Task: estimate the r2SCAN meta-GGA result for KCa(CO$_{3}$)$_{2}$ (C2/c, monoclinic).
Answer: resistivity times mean free path along worst axis 253 ×10⁻¹⁶ Ω m² and spin polarisation of current -100 %

Q: What does r2SCAN meta-GGA give for HfNi$_{4}$Ir (F-43m, cubic)?
A: The unscreened plasma energy of free electrons is 2.98 eV, the lowest plasmon is 17.40 eV, the plasmonic quality −ε1/ε2 at 633 nm is 0.17, the sunlight absorbed by an opaque piece is 36 %, the daylight through a 10 nm film is 18 % and the mean interband ε2 from 800 to 2500 nm is 68.

Q: What does r2SCAN+SOC give for Fr$_{2}$ZrS$_{3}$ (Cmcm, orthorhombic)?
A: The valence spin splitting is 0.00 meV, the valence spin splitting coefficient α is 0.00 eV Å, the conduction spin splitting is 0.00 meV and the conduction spin splitting coefficient α is 0.00 eV Å.

Task: estimate the r2SCAN+rVV10 shifted to the HSE06 gap result for K$_{3}$ScP$_{2}$ (Ibam, orthorhombic).
Answer: calculated onset above band gap 0.54 eV, onset of direct absorption at 10 per μm 2.65 eV, direct absorption at 589 nm 0.011 per μm and efficiency of an ideal solar cell 0.5 μm thick by direct absorption 11.5 %

Q: What does r2SCAN meta-GGA give for Ca$_{2}$Pd$_{4}$AuAs$_{3}$ (P-4m2, tetragonal)?
A: The unscreened plasma energy of free electrons is 4.35 eV, the least unscreened plasma energy over polarisations is 3.83 eV, the lowest plasmon is 13.65 eV, the plasmonic quality −ε1/ε2 at 633 nm is 0.51, the sunlight absorbed by an opaque piece is 42 % and the daylight through a 10 nm film is 40 %.

Q: What does r2SCAN+rVV10 shifted to the HSE06 gap give for SrAc2S4 (I-42d)?
A: The onset of direct absorption at 1 per μm is 3.74 eV, the calculated onset above band gap is 0.37 eV, the onset of direct absorption at 10 per μm is 4.04 eV, the direct absorption at 589 nm is 0.00 per μm and the efficiency of an ideal solar cell 0.5 μm thick by direct absorption is 0.6 %.

Task: estimate the r2SCAN+U result for Tl$_{3}$TiF$_{6}$ (Immm, orthorhombic).
Answer: mean Bader basin volume (Tl) 31.1 Å³, mean Bader basin volume (Ti) 8.0 Å³ and mean Bader basin volume (F) 15.7 Å³

Q: What does HISS give for a (10-10) film of Y3PdAl3Si2 (about 12 Å thick (on the ordered crystal's own axes), with Lu for the outermost Y)?
A: The calculated band gap is 0.00 eV.

Task: estimate the MACE-MPA-0 (machine-learned potential) result for Ca2Zr2N5 (P4/mmm).
Answer: elastic constant C11 131.2 GPa, elastic constant C12 138.9 GPa, elastic constant C13 90.00 GPa, elastic constant C33 161.8 GPa and elastic constant C44 32.52 GPa

Q: What does r2SCAN meta-GGA give for Na$_{2}$ZnSiO$_{4}$ (Pc, monoclinic)?
A: The rms displacement along one axis at 298 K (Na) is 0.118 Å, the rms displacement along one axis at 298 K (Zn) is 0.089 Å, the rms displacement along one axis at 298 K (Si) is 0.077 Å and the rms displacement along one axis at 298 K (O) is 0.103 Å.

Task: estimate the r2SCAN meta-GGA result for Na2HgO2 (I4/mmm).
Answer: electron Frohlich coupling 2.14, electron polaron binding 103 meV, electron polaron mass 1.2 m_e, hole Frohlich coupling 4.03, hole polaron binding 193 meV and hole polaron mass 8.3 m_e

Q: What does r2SCAN meta-GGA give for CaBi$_{2}$RuO$_{6}$ (C2, monoclinic)?
A: The elastic constant (C44) is 36.1 GPa, the elastic constant (C55) is 37.1 GPa, the elastic constant (C66) is 23.2 GPa, the elastic constant (C15) is 20.4 GPa, the elastic constant (C25) is 5.9 GPa and the elastic constant (C35) is 9.5 GPa.